Computed values

r2SCAN+rVV10 gives F-43m CdTe(110) on C2/c GdNbO4(110) an ideal work of separation of 0.445 J/m2, a minimum interfacial distance of 2.29 Å and an interface dipole of 1.30 eV.
r2SCAN+rVV10 with HSE06 band edges gives CaI2 on ZrNCl an Ec(CaI2) - Ec(ZrNCl) of 2.11 eV.
DFT (r2SCAN) predicts that Zr2Cu3Zn4 (space group Fmmm) has a magnitude of the Zn quadrupole coupling constant of 10.9 MHz and a max. NQR freq. (Zn) of 3.03 MHz.
hybrid DFT (HSE06) predicts that interstitial Al in CuPt-ordered GaAlAs2 (remark: further charges may be stable) has a donor level (+1/0) above Ev of 1.70 eV and a donor level (+1/0) below Ec of 0.01 eV.
r2SCAN + spin-orbit coupling predicts that rhombohedral CsIn2AcBr6 (space group R3) has a hole-band spin splitting of 23 meV, a coefficient α of the SOC-induced valence-band spin splitting of 0.12 eV Å and a conduction-band spin splitting Δc of 70 meV.
DFT (r2SCAN) predicts that hexagonal Sc7As3 (space group P63mc) has a Sc 3d partial density of states at the Fermi level per eV per Sc atom of 0.59, an As 4s partial density of states at the Fermi level per eV per As atom of 0.003 and an As 4p partial density of states at the Fermi level per eV per As atom of 0.032.
DFT (r2SCAN) predicts that tetragonal V3WRu2 (space group P4/mmm) has a G-modulus of 113 GPa, a Young modulus of 298 GPa, a Poisson's ratio of 0.31, a mass per unit volume of 10.9 g/cm³, a bulk modulus of 262 GPa and a universal anisotropy index A^U of 0.07.
hybrid DFT (HSE06) gives monoclinic Na2NpSe3 (space group C2/m) a theoretical bandgap of 2.27 eV.
DFT (PBEsol) predicts that monoclinic Mg2SnSiN4 (space group Cm) (superlattice period 1 + 1) (remark: doubtful) has an orientationally averaged effective hole mass (harmonic average) of 1.598 m_e.
DFT (r2SCAN) gives NbMnRuSn (space group F-43m) a plasma energy of 2.40 eV, a Fermi velocity vF (rms) of 2.62 ×10⁵ m/s and a ρλ of 23.9 ×10⁻¹⁶ Ω m².
DFT (r2SCAN) predicts that Ga2GeS (space group I-42d) has a Ga c-axis RMS displacement at 298 K of 0.101 Å, a root mean square atomic displacement (Ga, ⊥ c, 298 K) of 0.101 Å, a Ge c-axis RMS displacement at 298 K of 0.094 Å, a root mean square atomic displacement (Ge, ⊥ c, 298 K) of 0.094 Å, a S c-axis RMS displacement at 298 K of 0.091 Å and a root mean square atomic displacement (S, ⊥ c, 298 K) of 0.090 Å.
DFT (r2SCAN) predicts that tetragonal Sc6ZrIn (space group P4/mmm) has an average QTAIM atomic volume of Sc of 17.7 Å3, an average QTAIM atomic volume of Zr of 43.9 Å3 and an average QTAIM atomic volume of In of 40.5 Å3.